DFT results

At the LDA level, ZnAlAsO (space group Pca2_1) shows a unit cell volume (16 atoms) of 253.2 Å³ and a volume per atom of 15.83 Å³.

At the r²SCAN level, MgGeN2 (magnesium germanium nitride) (space group P3m1) shows a unit cell volume (4 atoms) of 47.72 Å³.

According to GGA-PBE, AgF (silver(I) fluoride) (space group I4/mmm) has a unit cell volume of 63.41 Å³, a number of atoms in the cell of 4 and a volume per atom of 15.85 Å³.

At the HSE06+D3(BJ) level, HfZrSe2Te2 (space group C2/m) shows a unit cell volume of 314.8 Å³, a number of atoms in the cell of 12 and a volume per atom of 26.23 Å³.

According to MS0, HfCu2Si2 (space group I4/mmm) has a unit cell volume (Z = 2) of 138.0 Å³.

At the r2SCANh level, ordered Ga2Sn0.875Si0.125O5 (space group Pmm2) shows a unit cell volume (64 atoms) of 739.8 Å³ and a volume per atom of 11.56 Å³.

According to r²SCAN, TaTiMo4 (space group P-3m1) has a unit cell volume (Z = 1) of 95.85 Å³.

According to r²SCAN, SrZn2 (space group P6/mmm) has a unit cell volume (3 atoms) of 75.00 Å³ and a volume per atom of 25.00 Å³.

At the PET-OMat-S+D3(BJ) (machine-learned potential) level, Pb2Zn3P2O2 (space group I4/mmm) shows a unit cell volume of 297.4 Å³ and a number of atoms in the cell of 18.

According to r2SCAN+U, Na2NiF6 (space group Fm-3m) has a unit cell volume (Z = 4) of 420.5 Å³.

At the HSE level, HfSc2Zn3 (space group P4/mmm) shows a unit cell volume (Z = 1) of 111.2 Å³.

At the SevenNet-0 (machine-learned potential) level, Rb2Cd2OSe2 (space group P-1) shows a unit cell volume of 202.5 Å³, a number of formula units Z of 1 and a volume per atom of 28.92 Å³.

According to HISS, BeZnGe2As4 (space group I-4) has a unit cell volume of 333.6 Å³ and a number of formula units Z of 2.

At the MACE-MPA-0 (machine-learned potential) level, Ti7Co (space group Pm-3) shows a unit cell volume (Z = 1) of 126.0 Å³.

According to GGA-PBEsol, Sc4Sb3Se (space group Cmmm) has a unit cell volume of 372.2 Å³, a number of formula units Z of 2 and a volume per atom of 23.26 Å³.

According to r²SCAN, Ca2MgPN (space group Ima2) has a unit cell volume of 372.0 Å³ and a number of atoms in the cell of 20.